Computed values

When Pt₂NiGe (platinum nickel germanide) in Fmmm, orthorhombic is calculated with HSE06+SOC, the intrinsic conductivity per unit relaxation time (σ/τ) at T = 300 K is 54 ×10¹⁸ per Ω m s, the intrinsic conductivity per unit relaxation time (σ/τ) at T = 600 K is 64 ×10¹⁸ per Ω m s and the intrinsic conductivity per unit relaxation time (σ/τ) at T = 900 K is 76 ×10¹⁸ per Ω m s. When intermetallic Ca₃Ga₅ in Cmcm, orthorhombic is calculated with r2SCAN+SOC (remark: The undoped crystal's own electrons and holes change the coefficient by 10 μV/K or more up to 10²¹ per cm³ at 300 K, up to 10²¹ at 600 K and up to 10²¹ at 900 K, and the second set's often at heavier doping and lower temperature too. Those values hang on the overlap, and on giving electrons and holes the same relaxation time. r2SCAN can close a real gap. HSE06 gives these bands no gap), the intrinsic conductivity per unit relaxation time (σ/τ) at T = 300 K is 170 ×10¹⁸ per Ω m s, the intrinsic conductivity per unit relaxation time (σ/τ) at T = 600 K is 170 ×10¹⁸ per Ω m s and the intrinsic conductivity per unit relaxation time (σ/τ) at T = 900 K is 170 ×10¹⁸ per Ω m s. When CaLaBiTe (calcium lanthanum bismuth telluride) in R3m, rhombohedral is calculated with HSE06+SOC, the intrinsic conductivity per unit relaxation time (σ/τ) at T = 300 K is 0.10 ×10¹⁸ per Ω m s, the intrinsic conductivity per unit relaxation time (σ/τ) at T = 600 K is 1.1 ×10¹⁸ per Ω m s and the intrinsic conductivity per unit relaxation time (σ/τ) at T = 900 K is 3.2 ×10¹⁸ per Ω m s. We ran r2SCAN+SOC on As₂TeSe₂ in R-3m, rhombohedral (remark: The undoped crystal's own electrons and holes change the coefficient by 10 μV/K or more up to 10¹⁹ per cm³ at 600 K and up to 10²⁰ at 900 K, and the second set's often at heavier doping and lower temperature too. Those values, of which some even have their sign reversed, hang on the gap, and on giving electrons and holes the same relaxation time. r2SCAN usually makes a gap too narrow. HSE06 gives these bands a gap of 0.52 eV) and found that its intrinsic conductivity per unit relaxation time (σ/τ) at T = 300 K is 0.011 ×10¹⁸ per Ω m s, its intrinsic conductivity per unit relaxation time (σ/τ) at T = 600 K is 0.63 ×10¹⁸ per Ω m s and its intrinsic conductivity per unit relaxation time (σ/τ) at T = 900 K is 3.1 ×10¹⁸ per Ω m s. We ran r2SCAN+SOC on Ca₃CrN₄ (calcium chromium nitride) in Pnma, orthorhombic and found that its intrinsic conductivity per unit relaxation time (σ/τ) at T = 900 K is 0.00014 ×10¹⁸ per Ω m s. We ran r2SCAN+SOC on Sr₂CaBN₃ in P4/mmm, tetragonal and found that its intrinsic conductivity per unit relaxation time (σ/τ) at T = 900 K is 0.0042 ×10¹⁸ per Ω m s. When Ag2SiTe3 in Cc is calculated with r2SCAN+SOC (remark: The undoped crystal's own electrons and holes change the coefficient by 10 μV/K or more up to 10¹⁸ per cm³ at 600 K and up to 10¹⁹ at 900 K, and the second set's often at heavier doping and lower temperature too. Those values hang on the gap, and on giving electrons and holes the same relaxation time. r2SCAN usually makes a gap too narrow. HSE06 gives these bands a gap of 0.94 eV), the smallest principal value of intrinsic σ/τ at 300 K is 8.7e-06 ×10¹⁸ per Ω m s, the smallest principal value of intrinsic σ/τ at 600 K is 0.0073 ×10¹⁸ per Ω m s and the smallest principal value of intrinsic σ/τ at 900 K is 0.082 ×10¹⁸ per Ω m s. When CuHg2BS4 in I-4 is calculated with HSE06+SOC, the intrinsic conductivity per unit relaxation time (σ/τ) at T = 900 K is 0.0031 ×10¹⁸ per Ω m s.